DFT results

Within AFQMC on cohesion (against r2SCAN+rVV10), B8 BaO is found to have a correction by AFQMC to the cohesive energy of -0.28 eV per atom. The Ge_As defect in alpha-As2Se3 (Wyckoff position 4e at (0.37, 0.2, 0.76)) was studied in r2SCAN+rVV10 with HSE06 band edges, where its transition level above valence band (+1/0) equals 0.70 eV, its transition level below conduction band (+1/0) equals 1.30 eV and its transition level above valence band (0/-1) equals 0.73 eV. Within r2SCAN + SOC, C20H12Cl2N2Pd (space group P-1) is found to have a r2SCAN gap with the coupling of 2.13 eV. Hole transport in LiGe2N3 (space group #36) was studied in HSE06 + SOC, where its Seebeck coefficient at 600 K (doping 1e+18 per cm³) equals 805 μV/K, its Seebeck coefficient at 600 K (doping 1e+19 per cm³) equals 607 μV/K, its Seebeck coefficient at 600 K (doping 1e+20 per cm³) equals 411 μV/K and its Seebeck coefficient at 600 K (doping 1e+21 per cm³) equals 230 μV/K. Na2AuP (space group C2/c) was studied in AMSET without the carriers' screening of phonons (r2SCAN's bands fitted to HSE06's, with spin-orbit coupling), where its share of polar phonons in the pure crystal's scattering of electrons at 600 K equals 97 %, its ratio of the best axis's peak power factor with electrons at 600 K by AMSET to the worst axis's at that doping equals 2.6, its peak power factor with electrons at 600 K by AMSET along the best axis equals 6.1 μW/(cm K²), its conductivity with 10¹⁹ electrons per cm³ at 600 K by AMSET equals 34 S/cm and its mobility with 10¹⁹ electrons per cm³ at 600 K by AMSET equals 21 cm²/(V s). Within HSE, the V_O defect in La40O60 glass (at.%) (average over sites) (remark: this method missed its lab check; a learned potential made the glass; only 5 of 11 sites gave a value) is found to have a vertical level above valence band (charge +2 to +1) of 4.22 eV, a vertical level below conduction band (charge +2 to +1) of 0.56 eV, a vertical level above valence band (charge -2 to -1) of 3.88 eV and a vertical level below conduction band (charge -2 to -1) of 0.91 eV. AlSn2Mn3 (space group #65) was studied in PET-OMat-S (machine-learned potential) (remark: not the ground state), where its bulk modulus equals 54 GPa. GaNiV4 (space group #65) was studied in r²SCAN, where its states at the Fermi level per eV per atom of its element (V 3d) equals 0.66, its states at the Fermi level per eV per atom of its element (Ni 3d) equals 0.39, its states at the Fermi level per eV per atom of its element (Ga 4s) equals 0.035 and its states at the Fermi level per eV per atom of its element (Ga 4p) equals 0.20. Hf4PS5 (space group C2/m) was studied in r²SCAN, where its interband ε2 (3 eV) equals 6.2 and its interband ε2 (5 eV) equals 6.2. Within r²SCAN, ZrCu2S3 (space group #12) is found to have an energy of formation of -1.05 eV/atom. Within r2SCAN+rVV10, amorphous Sn34Ga33In33 oxide (remark: a learned potential made the glass) is found to have an electronic dielectric constant of 4.16 and a static dielectric constant of 14.5. C11H17CoNO7S2 (space group #15) was studied in r2SCAN+rVV10, where its distance to the next valence band of its spin equals 0.00 eV and its distance to the valence top of the other spin equals 0.54 eV.